DFT results

crystal; symmetry; functional; result
SrY3Fe; Pm-3m; r2SCAN meta-GGA; "unscreened Drude plasma energy 2.87 eV; lowest plasmon energy 10.53 eV; quasi-static Q_LSPR (−ε1/ε2) at 633 nm 0.16; solar absorptivity of the opaque material 45 %; visible light transmission (VLT) through a 10 nm film 33 %; mean imaginary part of the interband dielectric function from 800 to 2500 nm 25"
La₂PdZn₄Si₃; P4̄m2; r2SCAN meta-GGA; "unscreened Drude plasma energy 3.40 eV; lowest principal unscreened plasma frequency 2.15 eV; lowest plasmon energy 13.99 eV; solar absorptivity of the opaque material 45 %; visible light transmission (VLT) through a 10 nm film 19 %; hyperbolic window width 0.00 eV"
Sc₂CBi; R3̄m; r2SCAN meta-GGA; "unscreened Drude plasma energy 4.29 eV; lowest principal unscreened plasma frequency 1.29 eV; lowest plasmon energy 13.61 eV; solar absorptivity of the opaque material 45 %; hyperbolic window width 0.25 eV"
V₅Ru₂; C2/m; r2SCAN meta-GGA; "unscreened Drude plasma energy 5.12 eV; lowest principal unscreened plasma frequency 4.92 eV; lowest plasmon energy 10.57 eV; solar absorptivity of the opaque material 36 %; visible light transmission (VLT) through a 10 nm film 12 %; hyperbolic window width 0.00 eV"
Hf₄InC₂P; P6̄m2; r2SCAN meta-GGA; "unscreened Drude plasma energy 4.04 eV; lowest principal unscreened plasma frequency 1.64 eV; lowest plasmon energy 19.12 eV; solar absorptivity of the opaque material 50 %; visible light transmission (VLT) through a 10 nm film 29 %; hyperbolic window width 0.00 eV"
Mg3Pd4Ga; I4/mmm; r2SCAN meta-GGA; "unscreened Drude plasma energy 6.90 eV; lowest principal unscreened plasma frequency 6.51 eV; lowest plasmon energy 15.49 eV; quasi-static Q_LSPR (−ε1/ε2) at 633 nm 1.3; solar absorptivity of the opaque material 26 %; visible light transmission (VLT) through a 10 nm film 49 %"
BaIrAuGa₂; P4/mmm; r2SCAN meta-GGA; "unscreened Drude plasma energy 2.93 eV; lowest principal unscreened plasma frequency 2.23 eV; lowest plasmon energy 12.33 eV; solar absorptivity of the opaque material 62 %; visible light transmission (VLT) through a 10 nm film 33 %; hyperbolic window width 0.00 eV"
Zr₅CoZn₄; P4/mmm; r2SCAN meta-GGA; "unscreened Drude plasma energy 2.35 eV; lowest principal unscreened plasma frequency 1.75 eV; lowest plasmon energy 15.15 eV; solar absorptivity of the opaque material 46 %; visible light transmission (VLT) through a 10 nm film 20 %; hyperbolic window width 0.00 eV"
HfIr₃Zn₂; Cmmm; r2SCAN meta-GGA; "unscreened Drude plasma energy 4.66 eV; lowest principal unscreened plasma frequency 4.36 eV; lowest plasmon energy 18.91 eV; solar absorptivity of the opaque material 47 %; visible light transmission (VLT) through a 10 nm film 25 %; hyperbolic window width 0.00 eV"
BaPtCuAl; R3m; r2SCAN meta-GGA; "unscreened Drude plasma energy 4.93 eV; lowest principal unscreened plasma frequency 2.54 eV; lowest plasmon energy 9.80 eV; quasi-static Q_LSPR (−ε1/ε2) at 633 nm 0.73; solar absorptivity of the opaque material 40 %; visible light transmission (VLT) through a 10 nm film 48 %"
Y₃BBi; Pm3̄m; r2SCAN+rVV10; "unscreened Drude plasma energy 3.44 eV; lowest plasmon energy 13.80 eV; solar absorptivity of the opaque material 53 %; visible light transmission (VLT) through a 10 nm film 35 %; mean imaginary part of the interband dielectric function from 800 to 2500 nm 17"
Ce₂UOs₃; R3̄m; r2SCAN meta-GGA; "unscreened Drude plasma energy 3.19 eV; lowest principal unscreened plasma frequency 2.56 eV; lowest plasmon energy 14.90 eV; solar absorptivity of the opaque material 40 %; visible light transmission (VLT) through a 10 nm film 14 %; hyperbolic window width 0.00 eV"